formula  space group  theory  result
Na2BrI  P4/mmm, #123  HSE06  volume of the unit cell 122.5 Å³; number of atoms in the cell 4
RaAu2F6  Immm, #71  r²SCAN  unit cell volume (Z = 2) 328.2 Å³
Ca2ScAlSe5  Cmc21, #36  r²SCAN  unit cell volume (Z = 4) 871.2 Å³; volume per atom 24.20 Å³
4H-SnSe2  -  PBE+D3(BJ)  unit-cell volume (Z = 2) 152.7 Å³
Ba2LaNbO6  Pn-3, #201  r²SCAN  volume of the unit cell 652.0 Å³; number of atoms in the cell 40
AgGaSSe  I212121  r2SCAN+SOC  conventional cell volume 369.2 Å³; number of atoms in the cell 16
CsRbK2Se2  P4mm  r²SCAN  volume of the conventional unit cell (6 atoms) 232.6 Å³
Zr3ZnN  Pm-3m  revTPSS  volume of the conventional unit cell 86.17 Å³; number of formula units Z 1
Ba3HfSnO7  I4mm  r²SCAN  unit cell volume (24 atoms) 374.6 Å³
Tl3AsTe3  P1, #1  r2SCAN+rVV10  unit cell volume (Z = 1) 237.1 Å³; volume per atom 33.87 Å³
Ag5Cu2Al5  P3m1  LDA  unit cell volume 180.1 Å³; number of formula units Z 1
α-LiSiNO  -  PET-OMat-S+D3(BJ) (machine-learned potential)  volume of the conventional unit cell (16 atoms) 155.2 Å³
CoNiP4  P2/m, #10  r²SCAN  volume of the unit cell 80.34 Å³; number of atoms in the cell 6
ZrCuSn  P63mc, #186  r2SCAN+rVV10  conventional cell volume 111.3 Å³; number of atoms in the cell 6
CdS  P63mc, #186  SevenNet-0+D3(BJ) (machine-learned potential)  unit cell volume 202.3 Å³; number of atoms in the cell 8
Sc6Zr2O  C2/m, #12  r²SCAN  volume of the unit cell 383.9 Å³; number of atoms in the cell 18